Formula  Symmetry  Method  Average Bader volume of Rb [Å3]  Average Bader volume of At [Å3]  Average Bader volume of F [Å3]
RbAt2F  P4/mmm  r²SCAN+rVV10  28.7  49.5  16.6